{"compound": "Ga2BP3", "space_group": "I-4m2", "method": "TASK", "conduction-band effective mass [mₑ]": 0.33}
{"compound": "PdPS (palladium phosphide sulfide)", "space_group": "Pbcn", "system": "(100) surface", "method": "r2SCAN+rVV10", "surface energy σ [J m⁻²]": 0.24}
{"compound": "brownmillerite Sr2In2O5", "method": "G₀W₀@r2SCAN, before the exciton", "one-shot GW bandgap before subtracting the exciton binding energy [eV]": 2.91}
{"compound": "Sr2LuRuO6 double perovskite", "method": "r2SCAN meta-GGA", "convex hull distance ΔE_hull [meV per atom]": 0.0, "cohesive energy Ec [eV per atom]": 5.87, "ρ_calc [g/cm3]": 6.81}
{"compound": "Mg6Si2NF", "space_group": "Fm-3m", "system": "-0.8% biaxial strain in the (111) plane", "method": "TPSS", "V/N [Å³/atom]": 15.6}
{"compound": "RbAu2F7", "space_group": "C2/c", "method": "r2SCAN meta-GGA", "mh at 10° to [001] [mₑ]": 3.5, "hole mass along the b-axis [mₑ]": 4.0, "effective mass of holes at 10° to the bc-plane normal [mₑ]": 13}
{"compound": "MnCo4Ga3", "space_group": "R-3m", "method": "PET-OMat-S (machine-learned potential)", "remark": "without LO-TO splitting", "top zone-centre optical mode [1/cm]": 255}
{"compound": "MgCd2S3", "space_group": "Cmc21", "system": "holes", "method": "HSE06 with spin–orbit coupling", "S (600 K, doping 1e+18 cm⁻³) [μV K⁻¹]": 706, "S (600 K, doping 1e+19 cm⁻³) [μV K⁻¹]": 508, "S (600 K, doping 1e+20 cm⁻³) [μV K⁻¹]": 314, "S (600 K, doping 1e+21 cm⁻³) [μV K⁻¹]": 140}
{"compound": "CaCuGa", "space_group": "Pnma", "method": "r2SCAN meta-GGA", "reflectance at a wavelength of 450 nm [%]": 60, "reflectance at a wavelength of 550 nm [%]": 60, "reflectance at a wavelength of 633 nm [%]": 57, "reflectance at a wavelength of 650 nm [%]": 57}
{"compound": "ZrNiRhIr", "space_group": "Pmmm", "method": "r2SCAN meta-GGA", "ρλ product along the least favorable axis [×10⁻¹⁶ Ω m²]": 11.5, "spin polarization P of the electric current [%]": -14}
{"compound": "ScAlO3 (scandium aluminate)", "space_group": "P63/mmc", "method": "r2SCAN meta-GGA", "ρ_calc [g/cm3]": 3.85, "signed distance to the hull of all other phases (positive above) [meV per atom]": 24, "cohesive energy Ec [eV per atom]": 6.79, "measured": "ScAlO3 (perovskite, Pnma): density = 4.28 g/cm³"}
{"compound": "AgIn2GaSn", "space_group": "P4/nmm", "method": "r2SCAN meta-GGA", "unscreened Drude plasma frequency ħω_p [eV]": 7.21, "minimum unscreened ħω_p over polarizations [eV]": 5.37, "lowest plasmon frequency [eV]": 11.61, "−ε1/ε2 at 633 nm": 1.9, "fraction of incident sunlight absorbed by an opaque specimen [%]": 14, "VLT (10 nm film) [%]": 14}
{"compound": "Ti2PdCu3Al2", "space_group": "P-4m2", "method": "r2SCAN meta-GGA", "mean interband ε″ (800–2500 nm)": 29}
{"compound": "Ru2PtGa3", "space_group": "Cmmm", "method": "r2SCAN meta-GGA", "mean interband ε″ (800–2500 nm)": 20}
{"compound": "rutile-like manganese dicyanamide", "method": "r2SCAN meta-GGA", "stiffness matrix element C11 [GPa]": 6.4, "stiffness matrix element C12 [GPa]": 5.2, "stiffness matrix element C13 [GPa]": 8.7, "stiffness matrix element C22 [GPa]": 13.9, "stiffness matrix element C23 [GPa]": 12.9, "stiffness matrix element C33 [GPa]": 113}
{"compound": "Fe5Ir4", "space_group": "I4/mmm", "system": "Ru at infinite dilution", "method": "r2SCAN meta-GGA", "ruthenium heat of solution [eV]": 0.10, "enthalpy of solution of Ru at saturation [eV]": 0.10, "misfit volume of Ru [Å3]": 1.8}
{"compound": "La3RhIn3Pb2", "space_group": "P-62m", "method": "r2SCAN meta-GGA", "ΔHf [eV per atom]": -0.76}
{"compound": "half-Heusler FeZrTe", "system": "hole carriers", "method": "r2SCAN with spin–orbit coupling", "remark": "The undoped crystal's own electrons and holes change the coefficient by 10 μV/K or more up to 10¹⁸ per cm³ at 900 K, and the second set's often at heavier doping and lower temperature too. Those values hang on the gap, and on giving electrons and holes the same relaxation time. r2SCAN usually makes a gap too narrow. HSE06 gives these bands a gap of 1.77 eV", "S (900 K, doping 1e+18 cm⁻³) [μV K⁻¹]": 729, "S (900 K, doping 1e+19 cm⁻³) [μV K⁻¹]": 622, "S (900 K, doping 1e+20 cm⁻³) [μV K⁻¹]": 426, "S (900 K, doping 1e+21 cm⁻³) [μV K⁻¹]": 233}
{"compound": "MnNiAl2", "space_group": "P4/mmm", "method": "DFT (PBEsol)", "remark": "without LO-TO splitting", "top zone-centre optical mode [1/cm]": 344}
{"compound": "BiGaV2S6", "space_group": "P21/m", "method": "r2SCAN+rVV10", "magnitude of the spin contribution to the vanadium magnetic moment in the presence of SOC [μ_B]": 1.71}
{"compound": "(10-11)-oriented Rh3Se8 surface", "space_group": "R-3", "system": "slab: large", "method": "r2SCAN meta-GGA", "*OH adsorption energy ΔE from r2SCAN [eV]": 0.28, "*OOH adsorption energy ΔE from r2SCAN [eV]": 3.48, "r²SCAN relative adsorption energy ΔΔE_ads(OH − OOH) [eV]": -3.205}
{"compound": "Co5Pt", "space_group": "Cmmm", "method": "r2SCAN with spin–orbit coupling", "spin-only magnetisation [T]": 1.64}
{"compound": "Al3B5N5P3", "space_group": "Cm", "system": "2D sheet, 2 layers", "method": "optB88-vdW", "hole conductivity effective mass (directional harmonic mean) [mₑ]": 0.336}
{"compound": "Mg2Ti2Ir3", "space_group": "R-3m", "method": "r2SCAN meta-GGA", "unscreened Drude plasma frequency ħω_p [eV]": 3.76, "minimum unscreened ħω_p over polarizations [eV]": 2.87, "lowest plasmon frequency [eV]": 14.15, "fraction of incident sunlight absorbed by an opaque specimen [%]": 45, "VLT (10 nm film) [%]": 27, "bandwidth of hyperbolic dispersion [eV]": 0.00}
{"compound": "Fm-3m NiSi2(111) on P-6m2 WC(11-20)", "method": "r2SCAN+rVV10", "work of interfacial separation [J m⁻²]": 3.29, "minimum distance across the interface d_min [Å]": 1.83, "contact potential difference Φ(film) − Φ(substrate) [eV]": -0.217}
{"compound": "Y2GeCl2", "system": "2D sheet", "method": "HSEsol", "EA [eV]": 3.98}
{"compound": "(001)-oriented CoMn4O8 surface", "space_group": "C2/m", "system": "terminated by a half-occupied layer of Mn over 4 O", "method": "r2SCAN meta-GGA", "vacuum work function [eV]": 3.79}
{"compound": "ordered Cs0.5Na0.5C", "space_group": "Pbcm", "method": "r2SCAN meta-GGA", "ΔHf [eV per atom]": 0.12}
{"compound": "MgO (magnesium oxide)", "system": "Ti(Mg)–Sc(Mg) center", "method": "r2SCAN meta-GGA", "lowest total energy found for defects 4.21 Å apart minus that of the nearest pair in the +3 charge state [eV]": -0.16}
{"compound": "Pr4Ni2InB6", "space_group": "R-3m", "method": "r2SCAN meta-GGA", "ΔHf [eV per atom]": -0.49}
{"compound": "LaY3Co8P8", "space_group": "P4/mmm", "method": "r2SCAN meta-GGA", "d ln M/d ln V": 0.81, "bulk modulus [GPa]": 140}
{"compound": "Rb2SbBr5", "space_group": "I4mm", "method": "r2SCAN+rVV10", "convex hull distance ΔE_hull [meV per atom]": 27, "cohesive energy Ec [eV per atom]": 2.83, "ρ_calc [g/cm3]": 3.96, "ΔEf with SOC [eV per atom]": -1.346}